Crystal, Space group, Case, Theory, Remark, Result, observed
orthorhombic Ga₅CrTi₆, "Immm, No. 71", -, r2SCAN, -, magnetic moment on the chromium atom -2.78 Bohr magnetons, -
tetragonal Bi₄AgRhLa₂, "P4̄m2, No. 115", -, r²SCAN+rVV10, -, V/N 27.3 Å³ per atom, -
Fe4Co3Ga, P4/mbm, -, r2SCAN, -, formation energy per atom -0.17 eV/atom, -
tetragonal Sr₄Se₃S, "P4/mmm, No. 123", interstitial selenium (Seᵢ), HSE06, -, transition level ε(1+/2+) measured from the VBM 0.13 eV; transition level ε(1+/2+) measured down from the CBM 2.97 eV; transition level ε(0/1+) measured from the VBM 0.16 eV; transition level ε(0/1+) measured down from the CBM 2.94 eV, -
glassy O₀.₆Al₀.₄, -, "nitrogen in an interstitial position (Nᵢ), site-to-site average", HSE06, this method missed its lab check; a learned potential made the glass, vertical transition level (-3 → -2) relative to the valence band maximum 2.02 eV; vertical CTL (-3 → -2) depth from the CBM 3.48 eV, -
rhombohedral Nb₃SbP₆O₂₄, "R3, No. 146", -, r2SCAN, -, me* (∥ ab) 6.2 m_0; electron effective mass along the c axis 12 m_0, -
monoclinic Ag₅YBa₂S₆, "C2/m, No. 12", -, r2SCAN, -, electron density-of-states effective mass 0.65 m_0; effective density of states in the conduction band at room temperature 1.3e+19 cm^-3; energy distance from the lowest conduction band to the next 0.64 eV; hole effective mass 1.1 m_0; valence band DOS mass 1.1 m_0; valence band effective density of states Nv at room temperature 3.1e+19 cm^-3, -
rhombohedral Pb₃MgSe₂Te₂, "R3m, No. 160", "-3% biaxial strain in (101̄0), no Poisson relaxation", HSE06, -, calculated minimum vertical band gap 0.909 eV; elastic strain energy 19.90 meV atom⁻¹; average in-plane stress (σxx + σyy)/2 (tensile > 0) -3.867 GPa, -
C18H16AuCl2N2P, P-1, -, r²SCAN+rVV10, -, occupation n_2p per N atom 3.7; N 2p-band center vs. VBM (occupied states) -4.89 eV; occupation n_1s per H atom 0.7; H 1s-band center vs. VBM (occupied states) -6.41 eV; occupation n_5d per Au atom 9.6; Au 5d-band center vs. VBM (occupied states) -2.83 eV, -
La3Ta2O2N5, I4/mmm, -, r2SCAN, -, pressure coefficient of the band gap dE_g/dP 2.7 meV/GPa; calculated derivative of the band gap with respect to ln V -0.54 eV; calculated change in the smallest direct energy gap per unit volumetric strain 0.84 eV; bulk modulus B 204 GPa, -
monoclinic SnTi₂Hf₂S₁₀, "C2/m, No. 12", at 2 gigapascals, r²SCAN+D3(BJ), -, V/N 20.2 Å³ per atom, -
Ba2YGaS5, P-1, holes, r²SCAN + spin-orbit coupling, -, absolute Seebeck coefficient S(T = 900 K) at doping level N = 1e+18 cm⁻³ 699 uV/K; absolute Seebeck coefficient S(T = 900 K) at doping level N = 1e+19 cm⁻³ 501 uV/K; absolute Seebeck coefficient S(T = 900 K) at doping level N = 1e+20 cm⁻³ 306 uV/K; absolute Seebeck coefficient S(T = 900 K) at doping level N = 1e+21 cm⁻³ 136 uV/K, -
cubic IrTi₆Sb, "Pm3̄, No. 200", -, r2SCAN, -, calculated Eg^SOC 0.00 eV, -
Cd2Sb2O7, Imma, -, HSE06, -, clamped-ion dielectric permittivity ε(∞) 3.99; index of refraction (n) 2.00; birefringence Δn 0.028; reflectance R (hν < Eg) 0.111; αe 16.3 Å³ per formula unit, -
monoclinic NiAl, "C2/m, No. 12", -, r2SCAN, -, a-axis lattice constant 11.52 Å; cell length b 3.950 Å; lattice parameter c 6.587 Å; density 5.639 g/cm^3; average nearest-neighbor distance ⟨dNN⟩ 2.396 Å; cell angle beta (conventional cell) 122.7 deg, "NiAl (B2, Pm-3m): density 5.9 g/cm³"
CaHf(PO4)2, C2/m, -, r2SCAN, -, K/μ 1.46; longitudinal elastic wave velocity (vl) 5.66 km/s; transverse speed of sound 3.39 km/s; mean sound velocity vm 3.75 km/s; Debye temperature TD 474 K; κ_min 1.2 W/m-K, -
hexagonal Mg₃Sr₄F₁₄, "P6̄2m, No. 189", -, r2SCAN, -, largest linear electro-optic coefficient 0.53 pm/V; largest product of the cubed refractive index and the Pockels coefficient 1.69 pm/V; max. EO figure of merit n³r/εr (εr parallel to the field) 0.15 pm/V, -
orthorhombic NiBiTe, "Pmn2₁, No. 31", -, r2SCAN, -, compression modulus 80 GPa, -
tetragonal Al₄ZnCu₁₅, "P4/mmm, No. 123", -, r2SCAN, -, shear modulus G 48.5 GPa; Young's modulus 131 GPa; Poisson's ratio (μ) 0.35; density 7.77 g/cm^3; bulk modulus B 151 GPa; universal anisotropy index (5G_V/GR + KV/KR − 6) 5.1, -
tetragonal CrPtSbO₆, "P4₂nm, No. 102", -, r²SCAN+U, -, max. atomic moment 2.41 Bohr magnetons; magnetization 0.00 T; ferromagnetic stabilization energy relative to the lowest competing magnetic order -3 meV per magnetic atom, -
tetragonal V₂MnRb₂O₇, "P4₂/mnm, No. 136", -, r²SCAN+U, -, mean Bader basin volume V_Bader of Rb 26.2 Å³; mean Bader basin volume V_Bader of Mn 12.8 Å³; mean Bader basin volume V_Bader of V 7.8 Å³; mean Bader basin volume V_Bader of O 18.8 Å³, -
monoclinic Al₂Zn₄Ag₃, "C2/m, No. 12", "platinum at the silver position (Pt_{Ag}) (next to 2 Ag, 4 Al and 6 Zn), on 1 of 12 sublattice sites", r2SCAN, -, electronic density of states near the Fermi level (within about 0.4 eV) 0.265 states/eV per atom, -
tetragonal ZnTl₂CsCl₅, "I4/mcm, No. 140", -, r²SCAN+rVV10, -, Zn 3d-band center vs. VBM (occupied states) -5.76 eV; occupation n_3p per Cl atom 5.6; Cl 3p-band center vs. VBM (occupied states) -1.91 eV, -
tetragonal Sn₃GeTe₄, "P4/mmm, No. 123", -, r²SCAN+rVV10, -, 400–700 nm absorption cross section per volume of a sphere in water in the small-particle limit 7.4 μm²/μm³; 700–1350 nm absorption cross section per volume of a sphere in water in the small-particle limit 1.5 μm²/μm³, -
orthorhombic Zn₅Ca₆Ge, "Cmmm, No. 65", -, r2SCAN, -, 400–700 nm absorption cross section per volume of a sphere in water in the small-particle limit 31 μm²/μm³; 700–1350 nm absorption cross section per volume of a sphere in water in the small-particle limit 6.0 μm²/μm³, -
Nb2VMn3, R-3m, -, r2SCAN, -, calculated band-gap energy 0.00 eV, -
cubic Na₂S, -, structure relaxed at the r²SCAN level, RPA, -, compression modulus 31 GPa, bulk modulus 49.4 GPa (antifluorite)
orthorhombic SnCuAsS₄, "Imma, No. 74", -, r²SCAN + spin-orbit coupling, "The undoped crystal's own electrons and holes change the coefficient by 10 μV/K or more up to 10¹⁸ per cm³ at 300 K, up to 10¹⁹ at 600 K and up to 10²⁰ at 900 K, and the second set's often at heavier doping and lower temperature too. Those values, of which some even have their sign reversed, hang on the gap, and on giving electrons and holes the same relaxation time. r2SCAN usually makes a gap too narrow. HSE06 gives these bands a gap of 0.66 eV", ratio of a-axis electrical conductivity to relaxation time at room temperature without doping 0.014 ×10¹⁸ per Ω m s; ratio of a-axis electrical conductivity to relaxation time at 600 K without doping 0.60 ×10¹⁸ per Ω m s; ratio of a-axis electrical conductivity to relaxation time at 900 K without doping 2.7 ×10¹⁸ per Ω m s; undoped electrical conductivity over relaxation time along the b axis at room temperature 0.0081 ×10¹⁸ per Ω m s; undoped electrical conductivity over relaxation time along the b axis at 600 K 0.42 ×10¹⁸ per Ω m s; undoped electrical conductivity over relaxation time along the b axis at 900 K 2.1 ×10¹⁸ per Ω m s, -
Ba2MgIn3, Cm, -, PBEsol, -, lowest q = 0 optical phonon frequency ν_opt (minus sign if imaginary) 57.62 cm^-1, -
tetragonal V₂HfN, "P4/nmm, No. 129", using the HfTa₂N cell parameters, PET-OMat-S (machine-learned potential), -, lowest q = 0 optical phonon frequency ν_opt (minus sign if imaginary) 72.72 cm^-1, -
monoclinic V₂CaO₆, "C2/m, No. 12", "fluorine at the oxygen position (F_{O}), on the 4i (0.09, 0, 0.73) site", r²SCAN with HSE06 band edges, -, transition level ε(0/1+) measured from the VBM 2.63 eV; transition level ε(0/1+) measured down from the CBM 1.88 eV; transition level ε(1-/0) measured from the VBM 4.43 eV; transition level ε(1-/0) measured down from the CBM 0.07 eV, -
trigonal Ni₂RuW₂Si₄, "P3m1, No. 156", -, PBEsol, -, electronic density of states near the Fermi level (within about 0.2 eV) 0.427 states/eV per atom; polycrystalline shear modulus in the Voigt-Reuss-Hill approximation 70.69 GPa; polycrystalline Young's modulus (Hill) 189.4 GPa; single-crystal elastic constant C11 292.5 GPa; single-crystal elastic constant C12 155.5 GPa; single-crystal elastic constant C13 145.4 GPa, -